With DFT-r2SCAN, we obtain for Ba2 Ce1 O6 Pb1 (I4/m, tetragonal) a net moment of 0.00 μB/formula unit.
Calculations on Co3 Hf4 Ru1 (I4/mmm, tetragonal) with DFT-r2SCAN yield a net moment of 3.05 μB/formula unit.
Calculations on Fe2 Rh1 (I4/mmm, tetragonal) with DFT-r2SCAN yield a net moment of 7.03 μB/formula unit.
With r²SCAN+rVV10, we obtain for NiVO3 (R-3) (remark: the magnetic order is undecided) a net moment of 0.00 μB/formula unit.